Calculated properties

CaRh5As2 [Immm] by DFT-r2SCAN -> As quadrupolar coupling magnitude 76.5 MHz, highest nuclear quadrupole resonance frequency of arsenic 39.0 MHz